- Rb2Sn2O3 [Pmmn]: PBEsol, with the gap widened to HSE06's electronic part of the relative permittivity after widening the bandgap to that of HSE06 4.2, ε_static (Eg widened to the HSE06 value) 10.2